1. Fd-3m C(111) on P42/mnm TiO2(110): r2SCAN+rVV10 shortest distance across 1.39 Å
2. P-6m2 MoP (10-10) grown on Pbcn AlTaO4 (010): r2SCAN+rVV10 shortest distance across 2.71 Å, interface dipole -0.0403 eV
3. P4/mmm TiAl (001) grown on P-1 Nb2Se9 (001): r2SCAN+rVV10 shortest distance across 2.47 Å, interface dipole -0.37 eV
4. P4/mmm TiAl (101) grown on P42/mnm SnO2 (101): r2SCAN+rVV10 shortest distance across 1.79 Å, interface dipole -0.979 eV
5. P3112 V6C5(0001) on P-3m1 SnSe2(0001): r2SCAN+rVV10 shortest distance across 1.86 Å, interface dipole 0.05 eV
6. Fm-3m LaSe (100) grown on R-3c Cr2O3 (10-11): r2SCAN+rVV10 shortest distance across 2.13 Å, interface dipole -2.23 eV
7. P3121 AlPO4 (10-10) grown on I4122 CdAs2 (110): r2SCAN+rVV10 shortest distance across 2.14 Å
8. Pm-3m Sc3InN (110) grown on R-3m RbDyO2 (10-14): r2SCAN+rVV10 shortest distance across 2.02 Å, interface dipole 2.47 eV
9. P4/mcc TaTe4(100) on Pnma CaSc2O4(001): r2SCAN+rVV10 shortest distance across 2.14 Å, interface dipole 0.64 eV
10. Pm-3m MgPd (110) grown on Cc Cu2GeS3 (010): r2SCAN+rVV10 shortest distance across 2.43 Å, interface dipole -0.638 eV
11. I4/mmm In(101) on Pnma LaScO3(001): r2SCAN+rVV10 shortest distance across 2.24 Å, interface dipole 0.946 eV
12. Pm-3m RuAl (110) grown on I4/mmm Sr3Ti2O7 (001): r2SCAN+rVV10 shortest distance across 1.85 Å, interface dipole 2.87 eV
13. Fm-3m Ca (110) grown on Cmce BaSiN2 (010): r2SCAN+rVV10 shortest distance across 2.58 Å, interface dipole 3.45 eV
14. Fm-3m Pd (100) grown on P4/nmm LiOH (001): r2SCAN+rVV10 shortest distance across 2.25 Å, interface dipole 2.50 eV
15. P63/mmc Co (10-10) grown on Fm-3m SrO (100): r2SCAN+rVV10 shortest distance across 1.89 Å, interface dipole 2.71 eV
16. P41212 SiO2(100) on F-43m GaP(110): r2SCAN+rVV10 shortest distance across 1.66 Å